With HSE06, we obtain for triclinic Cu2PO4 (P-1) a minimum electron effective mass m*_e,min over all directions of 4.3 mₑ, an electron effective mass along the heaviest direction of 9.4 mₑ, an electron effective mass m_n* (density of states) of 3.2 mₑ, an effective density of states in the conduction band at room temperature of 1.4e+20 per cm³, an effective mass of holes of 11 mₑ and a hole effective mass along the lightest direction of 5.6 mₑ.

With HSE06 with spin–orbit coupling, we obtain for orthorhombic PdSe2 (Pbca) a minimum electron effective mass m*_e,min over all directions of 0.30 mₑ, an electron effective mass along the heaviest direction of 0.62 mₑ, an electron effective mass m_n* (density of states) of 0.91 mₑ, an effective density of states in the conduction band at room temperature of 2.2e+19 per cm³, an effective mass of holes of 0.57 mₑ and a hole effective mass along the lightest direction of 0.23 mₑ.